Calculated properties

r2SCAN run on Au4Ag2Sr [No. 139] finished: interband ε2 (3 eV) = 6.0, interband ε2 (5 eV) = 4.4
r2SCAN run on Ni6MgP4 [No. 187] finished: wavelength (dip in reflectance) = 470 nm, reflectance (dip in reflectance) = 39 %